Co3CuAl2 (P3m1) (at 6 GPa) was studied in PBEsol+DMFT, where its electronic specific heat coefficient C_el/T equals 40.164 mJ/(mol K²).
Within DFT (r2SCAN), cubic CrFeCoAl (F-43m) is found to have a distance to the convex hull of 173 meV/atom, an energy of cohesion of 4.22 eV/atom, a D(E_F) of 0.15 per eV per atom, a γ_bare of 1.40 mJ/(mol K²) and a theoretical density of 6.80 g/cm3.
rhombohedral Ca4RhO6 (R-3c) was studied in DFT (r2SCAN), where its 50 K vibrational entropy equals 9 J/(mol K), its 100 K vibrational entropy equals 46 J/(mol K), its 200 K vibrational entropy equals 142 J/(mol K), its 298 K vibrational entropy equals 223 J/(mol K), its 600 K vibrational entropy equals 395 J/(mol K) and its 1000 K vibrational entropy equals 530 J/(mol K).
tetragonal Ir4Zn5 (I4/mmm) was studied in DFT (r2SCAN), where its distance to the convex hull equals 96 meV/atom, its energy of cohesion equals 4.15 eV/atom, its D(E_F) equals 0.53 per eV per atom, its γ_bare equals 11.25 mJ/(mol K²), its theoretical density equals 14.7 g/cm3 and its formation energy with SOC equals -0.156 eV/atom.